Simulation summary

[r2SCAN meta-GGA] Y3O4Br (Cmcm): average on-site harmonic force constant for yttrium = 250 N/m, average on-site harmonic force constant for oxygen = 177 N/m, average on-site harmonic force constant for bromine = 42 N/m
[r2SCAN meta-GGA] MgRhAl4 (Pmma): intraband plasma frequency = 4.43 eV, rms band velocity at the Fermi level = 7.29 ×10⁵ m/s, product of electrical resistivity ρ and carrier mean free path λ = 20.3 ×10⁻¹⁶ Ω m², plasma frequency along the direction where it is lowest = 3.48 eV, max. plasma freq. = 5.72 eV, ρλ along the most favorable axis = 13.1 ×10⁻¹⁶ Ω m²
[r²SCAN+D3(BJ)-ATM] Mg2CdZnSe4 (Pmm2): average high-frequency dielectric constant = 5.215, n_avg (long-wavelength limit, mean over directions) = 2.284
[r²SCAN with spin–orbit coupling] inverse perovskite Ba3SiO (remark: The undoped crystal's own electrons and holes change the coefficient by 10 μV/K or more up to 10¹⁹ per cm³ at 600 K and up to 10²⁰ at 900 K, and the second set's often at heavier doping and lower temperature too. Those values, of which some even have their sign reversed, hang on the gap, and on giving electrons and holes the same relaxation time. r2SCAN usually makes a gap too narrow. HSE06 gives these bands a gap of 0.60 eV): conductivity-to-relaxation-time ratio (undoped, a direction, 300 K) = 0.00048 ×10¹⁸ per Ω m s, conductivity-to-relaxation-time ratio (undoped, a direction, 600 K) = 0.092 ×10¹⁸ per Ω m s, conductivity-to-relaxation-time ratio (undoped, a direction, 900 K) = 0.74 ×10¹⁸ per Ω m s, undoped electrical conductivity over relaxation time along the b axis at 300 K = 0.00090 ×10¹⁸ per Ω m s, undoped electrical conductivity over relaxation time along the b axis at 600 K = 0.14 ×10¹⁸ per Ω m s, undoped electrical conductivity over relaxation time along the b axis at 900 K = 0.90 ×10¹⁸ per Ω m s
[HSE06 hybrid DFT] InCl2 (Pnna): ΔH_f = -1.13 eV/atom; vs experimental value: In2Cl4 (orthorhombic): formation enthalpy = -726 kJ/mol
[rev-vdW-DF2] CdAt2 (P-3m1), free-standing 2D crystal, 2-layer-thick film: cleaving energy = 0.22 J/m^2
[r²SCAN with HSE06 band edges] ZnS (110)/Er interface (remark: this method failed a lab check: a barrier's change between two contacts on one III–V crystal; this method failed a lab check: a barrier's change between two nitrides or other such compounds on Si or Ge; 4f levels left out): n-SBH = 0.614 eV, p-SBH = 2.74 eV
[r2SCAN meta-GGA] Sc2RhPtGa4 (Amm2): 450 nm reflectance = 49 %, 550 nm reflectance = 49 %, 633 nm reflectance = 55 %, 650 nm reflectance = 56 %